DFT results

We ran HISS on TaAs2 (space group P-1) and found that its cell volume V is 105.9 Å³, its number of atoms in the cell is 6 and its volume per atom is 17.64 Å³. We ran r2SCAN on Na₂NiSe₂ (space group Cmc2₁) and found that its cell volume V (Z = 4) is 424.0 Å³ and its volume per atom is 21.20 Å³.